We ran r2SCAN+rVV10 on Bi₂ZrSr (space group R3̄m) and found that its ωp is 2.35 eV, its vF,rms is 5.72 ×10⁵ m/s, its figure of merit ρ0λ is 52.6 ×10⁻¹⁶ Ω m², its smallest principal plasma frequency is 1.91 eV, its ħω_p (max) is 2.54 eV and its ρλ along the most favorable axis is 45.3 ×10⁻¹⁶ Ω m². We ran r²SCAN on ordered CoGa₀.₅Al₀.₅ (space group P4/mmm) and found that its ωp is 4.37 eV, its vF,rms is 5.44 ×10⁵ m/s, its figure of merit ρ0λ is 14.7 ×10⁻¹⁶ Ω m², its smallest principal plasma frequency is 3.21 eV, its ħω_p (max) is 4.85 eV and its ρλ along the most favorable axis is 11.7 ×10⁻¹⁶ Ω m². When Nb2Rh2In (space group P4/mbm) is calculated with r²SCAN, the ωp is 3.69 eV, the vF,rms is 3.93 ×10⁵ m/s, the figure of merit ρ0λ is 15.1 ×10⁻¹⁶ Ω m², the smallest principal plasma frequency is 3.58 eV, the ħω_p (max) is 3.92 eV and the ρλ along the most favorable axis is 12.9 ×10⁻¹⁶ Ω m². We ran r²SCAN on PtPd₂Fe (space group P2₁/m) and found that its ωp is 5.59 eV, its vF,rms is 5.60 ×10⁵ m/s, its figure of merit ρ0λ is 10.6 ×10⁻¹⁶ Ω m², its smallest principal plasma frequency is 5.56 eV, its ħω_p (max) is 5.63 eV and its ρλ along the most favorable axis is 10.5 ×10⁻¹⁶ Ω m². When Bi₄Rh₆Mg (space group P6̄m2) is calculated with r²SCAN, the ωp is 2.66 eV, the vF,rms is 3.02 ×10⁵ m/s, the figure of merit ρ0λ is 23.1 ×10⁻¹⁶ Ω m², the smallest principal plasma frequency is 2.57 eV, the ħω_p (max) is 2.84 eV and the ρλ along the most favorable axis is 20.6 ×10⁻¹⁶ Ω m². We ran r²SCAN on Rh₉MoSc₂ (space group P4/mmm) and found that its ωp is 4.80 eV, its vF,rms is 3.75 ×10⁵ m/s, its figure of merit ρ0λ is 9.17 ×10⁻¹⁶ Ω m², its smallest principal plasma frequency is 4.25 eV, its ħω_p (max) is 5.06 eV and its ρλ along the most favorable axis is 8.24 ×10⁻¹⁶ Ω m². When CuYbSb₂ (space group P4/nmm) is calculated with r²SCAN, the ωp is 3.94 eV, the vF,rms is 4.86 ×10⁵ m/s, the figure of merit ρ0λ is 16.6 ×10⁻¹⁶ Ω m², the smallest principal plasma frequency is 2.55 eV, the ħω_p (max) is 4.48 eV and the ρλ along the most favorable axis is 13.3 ×10⁻¹⁶ Ω m². We ran r²SCAN on YScRu2 (space group Fm-3m) and found that its ωp is 6.40 eV, its vF,rms is 6.79 ×10⁵ m/s and its figure of merit ρ0λ is 8.61 ×10⁻¹⁶ Ω m². When Al₃Ru₂Fe (space group P4/mmm) is calculated with r²SCAN, the ωp is 3.76 eV, the vF,rms is 4.65 ×10⁵ m/s, the figure of merit ρ0λ is 18.0 ×10⁻¹⁶ Ω m², the smallest principal plasma frequency is 3.49 eV, the ħω_p (max) is 3.89 eV and the ρλ along the most favorable axis is 16.3 ×10⁻¹⁶ Ω m². We ran r²SCAN on GaTi₈Sb₂ (space group C2/m) and found that its ωp is 1.30 eV, its vF,rms is 1.56 ×10⁵ m/s, its figure of merit ρ0λ is 48.3 ×10⁻¹⁶ Ω m², its smallest principal plasma frequency is 1.22 eV, its ħω_p (max) is 1.40 eV and its ρλ along the most favorable axis is 43.2 ×10⁻¹⁶ Ω m². We ran r²SCAN on Pt₄Co (space group R3̄m) and found that its ωp is 6.71 eV, its vF,rms is 4.66 ×10⁵ m/s, its figure of merit ρ0λ is 5.98 ×10⁻¹⁶ Ω m², its smallest principal plasma frequency is 3.40 eV, its ħω_p (max) is 7.86 eV and its ρλ along the most favorable axis is 4.46 ×10⁻¹⁶ Ω m². We ran r²SCAN on GaMn₃C (space group Pm3̄m) and found that its ωp is 2.30 eV, its vF,rms is 2.39 ×10⁵ m/s and its figure of merit ρ0λ is 23.5 ×10⁻¹⁶ Ω m².